CaB2Se6 in Cmce, No. 64 | r²SCAN+rVV10 | energy of formation: -0.6 eV/atom
Hf4NbVSe6Te6 in P1 | rVV10 | energy of formation: -0.8 eV/atom
Au2IrWSe6 in P3, No. 143 | r²SCAN+rVV10 | energy of formation: -0.2 eV/atom
La4Ga2SiGe5 in C2, No. 5 | r2SCAN | energy of formation: -0.8 eV/atom
Zn2GaO2N in Cmc21, No. 36 | r²SCAN+rVV10 | energy of formation: -1.3 eV/atom
La4RuPd in C2/c, No. 15 | r2SCAN | energy of formation: -0.4 eV/atom
InGaSb2Se2Te4 in Pm, No. 6 | rev-vdW-DF2 | energy of formation: -0.2 eV/atom
LiCuMnCl4 in Imma, No. 74 | r²SCAN+U | energy of formation: -1.4 eV/atom